DFT results

Hf6CuAs2(10-10) surface (space group P-62m) (6.3 Å film) was studied in PET-OMat-S (machine-learned potential), where its γ_surf equals 1.62 J m-2. Within PET-MAD-S 1.6 (machine-learned potential), Cd2SPo(110) surface (space group I-42d) (6.7 Å film) is found to have a γ_surf of 0.36 J m-2. Within r2SCAN, MgRh2Sb(331) surface (space group Fm-3m) is found to have a γ_surf of 0.94 J m-2. Within r2SCAN, the (110) surface of La3MnN5 (space group I4/mcm) is found to have a γ_surf of 1.15 J m-2. Ca2SiB2O7(201) surface (space group P-42_1m) (terminated by 2 O over O) was studied in r2SCAN, where its γ_surf equals 0.91 J m-2. The (10-10) surface of Be3N2 (space group P63/mmc) (4.9 Å film) was studied in PBEsol, where its γ_surf equals 1.80 J m-2. Li8PtO6(0001) surface (space group R-3) (terminated by 3 Li over 3 O) was studied in r2SCAN, where its γ_surf equals 0.54 J m-2. Within PET-OMAD-S (machine-learned potential), half-Heusler NaCdAs(110) surface (18.4 Å film) is found to have a γ_surf of 0.36 J m-2. Within r²SCAN+rVV10, AgCuHgGeTe4(103) surface (space group I-4) is found to have a γ_surf of 0.45 J m-2. Sb2Te3(20-1) surface (space group C2/m) was studied in r²SCAN+rVV10, where its γ_surf equals 0.24 J m-2. Within OFR2, HgZn4S3Te2(11-20) surface (space group R3m) (8.1 Å film) (remark: doubtful: it includes the strain energy of another functional's geometry) is found to have a γ_surf of 0.24 J m-2. Within r2SCAN, NbV7O8(211) surface (space group I-42m) is found to have a γ_surf of 1.44 J m-2.